DFT results

ZrAl2Si (I4/mmm) / PET-OMAD-S (machine-learned potential) / entropy at 298.15 K 101.76 J/(mol K)
Cd2SrO3 (P-3m1, No. 164) / r2SCAN meta-GGA / entropy at 298.15 K 165.36 J/(mol K)
Ti2TaBi (P4/mmm, No. 123) / PET-OMAD-S (machine-learned potential) / entropy at 298.15 K 144.88 J/(mol K)
Sr4SSe3 (P4/mmm, No. 123) / PET-OMAD-S (machine-learned potential) / entropy at 298.15 K 315.76 J/(mol K)
CaGaN (P4/nmm, No. 129) / PET-OMAD-S (machine-learned potential) / entropy at 298.15 K 80.49 J/(mol K)
CaMg3 (P63/mmc, No. 194) / PET-OMAD-S (machine-learned potential) / entropy at 298.15 K 139.76 J/(mol K)
HfMoB4 (P6/mmm, No. 191) / r2SCAN meta-GGA / entropy at 298.15 K 92.22 J/(mol K)
hcp Rh (P63/mmc, No. 194) / DFT (PBEsol) / entropy at 298.15 K 32.02 J/(mol K); vs expt.: Rh (Fm-3m): standard entropy 31.5 J/(mol K) (298 K)
Ga2BSb3 (P3m1) / PET-OMAD-S (machine-learned potential) / entropy at 298.15 K 201.96 J/(mol K)
Sr2CaTe3 (P-3m1, No. 164) / PET-OMAD-S (machine-learned potential) / entropy at 298.15 K 265.14 J/(mol K)
LuRhH6 (R-3m, No. 166) / r2SCAN meta-GGA / entropy at 298.15 K 119.44 J/(mol K)
BaSr3S4 (P4/mmm, No. 123) / r2SCAN meta-GGA / entropy at 298.15 K 284.64 J/(mol K)
BaSb (P-6m2, No. 187) / DFT (PBEsol) / entropy at 298.15 K 99.26 J/(mol K)
BeHgS2 (R3m, No. 160) / DFT (PBEsol) / entropy at 298.15 K 119.52 J/(mol K)
KLiSe (P4/nmm) / DFT (PBEsol) / entropy at 298.15 K 101.91 J/(mol K)
BaAg2Te2 (I4/mmm, No. 139) / DFT (PBEsol) / entropy at 298.15 K 259.70 J/(mol K)
RbLiSe (P4/nmm, No. 129) / PET-OMAD-S (machine-learned potential) / entropy at 298.15 K 113.79 J/(mol K)
CaO (P63/mmc, No. 194) / PET-OMAD-S (machine-learned potential) / entropy at 298.15 K 40.54 J/(mol K); vs expt.: CaO (lime, Fm-3m): standard entropy 38.1 J/(mol K) (298.15 K)
GaB2NAs2 (P3m1, No. 156) / PET-OMAD-S (machine-learned potential) / entropy at 298.15 K 103.56 J/(mol K)
BaAl2Te4 (I422, No. 97) / DFT (PBEsol) / entropy at 298.15 K 294.77 J/(mol K)
Cu2Al3 (P-3m1) / DFT (PBEsol) / entropy at 298.15 K 141.35 J/(mol K)
Mg2SrO3 (P-3m1, No. 164) / r2SCAN meta-GGA / entropy at 298.15 K 114.96 J/(mol K)
Pt2SSe (P-4m2, No. 115) / DFT (PBEsol) / entropy at 298.15 K 126.96 J/(mol K)
hcp Ir (P63/mmc, No. 194) / DFT (PBEsol) / entropy at 298.15 K 36.92 J/(mol K); vs expt.: Ir (Fm-3m): standard entropy 35 J/(mol K) (298 K)